{"compound": "ordered Ta0.25Nb0.75C", "space_group": "Cmmm, #65", "method": "DFT (PBEsol)", "cell volume V (16 atoms) [Å³]": 176.0, "volume per atom [Å³]": 11.00}
{"compound": "Zr2TaMoGe2", "space_group": "Pmc2_1, #26", "method": "r2SCAN meta-GGA", "unit cell volume (Z = 2) [Å³]": 215.4}
{"compound": "RbMoI4", "space_group": "P2_1/m, #11", "method": "r2SCAN+rVV10", "unit cell volume [Å³]": 521.8, "number of formula units Z": 2}
{"compound": "NaMgLa2", "space_group": "Pmm2", "method": "DFT-LDA", "unit cell volume (Z = 1) [Å³]": 117.1, "volume per atom [Å³]": 29.27}
{"compound": "ZnYSn2", "space_group": "P4/mmm, #123", "method": "MACE-MPA-0 (machine-learned potential)", "unit cell volume [Å³]": 93.61, "number of formula units Z": 1, "volume per atom [Å³]": 23.40}
{"compound": "Ba3Pd2As3", "space_group": "Cmcm, #63", "method": "r2SCAN+rVV10", "unit cell volume (Z = 4) [Å³]": 865.6}
{"compound": "YInAlN3", "space_group": "P2_1, #4", "method": "MACE-MPA-0 (machine-learned potential)", "conventional cell volume (12 atoms) [Å³]": 174.8}
{"compound": "ordered K0.25Li0.75TaO3", "space_group": "Im-3, #204", "method": "r2SCAN meta-GGA", "cell volume [Å³]": 441.8, "number of atoms in the cell": 40}
{"compound": "ZrNbAl4", "space_group": "P6/mmm, #191", "method": "DFT (PBEsol)", "cell volume [Å³]": 101.1, "number of formula units Z": 1, "volume per atom [Å³]": 16.85}
{"compound": "RbNaMgF4", "space_group": "P4/mmm, #123", "method": "SevenNet-0 (machine-learned potential)", "cell volume (Z = 1) [Å³]": 123.2}
{"compound": "LaYbAlO4", "space_group": "I4mm, #107", "method": "r2SCAN meta-GGA", "unit-cell volume [Å³]": 169.0, "number of atoms in the cell": 14}
{"compound": "IrCu4Al5", "space_group": "P4/m, #83", "method": "LAK", "unit-cell volume [Å³]": 133.1, "number of atoms in the cell": 10, "volume per atom [Å³]": 13.31}
{"compound": "LaCr12", "space_group": "I4/mmm, #139", "method": "r2SCAN meta-GGA", "cell volume [Å³]": 345.6, "number of atoms in the cell": 26}
{"compound": "Ra2BaPoO6", "space_group": "C2/m, #12", "method": "r2SCAN meta-GGA", "unit cell volume [Å³]": 373.0, "number of formula units Z": 2, "volume per atom [Å³]": 18.65}
{"compound": "Ti2Co", "space_group": "I4/mcm, #140", "method": "r2SCAN meta-GGA", "cell volume (12 atoms) [Å³]": 176.6}
{"compound": "Co3CdN", "space_group": "Pm-3m", "method": "r2SCAN meta-GGA", "unit-cell volume (5 atoms) [Å³]": 55.80}
{"compound": "Sc2AgGeN4", "space_group": "P-6m2, #187", "method": "DFT (PBEsol)", "cell volume V (Z = 1) [Å³]": 102.0}
{"compound": "tetragonal Pt3Al", "space_group": "P4/mbm, #127", "method": "r2SCAN meta-GGA", "conventional cell volume [Å³]": 236.0, "number of atoms in the cell": 16}
{"compound": "InSnBi", "space_group": "F-43m, #216", "method": "r2SCAN meta-GGA", "unit cell volume (12 atoms) [Å³]": 403.9}
{"compound": "Al2NP", "space_group": "R3m, #160", "method": "HSE06 hybrid DFT", "unit cell volume (hexagonal axes) [Å³]": 179.3, "number of atoms in the cell": 12}
{"compound": "Mg3Rh3Bi", "space_group": "R-3m, #166", "method": "r2SCAN meta-GGA", "cell volume (hexagonal axes, Z = 3) [Å³]": 371.5}
{"compound": "BaAgZn2", "space_group": "Pmmn, #59", "method": "r2SCAN meta-GGA", "unit cell volume [Å³]": 204.5, "number of atoms in the cell": 8, "volume per atom [Å³]": 25.56}
{"compound": "antifluorite K2O", "space_group": "Fm-3m, #225", "method": "r2SCAN meta-GGA", "unit cell volume (Z = 4) [Å³]": 257.6, "volume per atom [Å³]": 21.47}
{"compound": "CmRe2O8", "space_group": "Fm-3m, #225", "method": "r2SCAN meta-GGA", "conventional cell volume [Å³]": 896.3, "number of atoms in the cell": 44}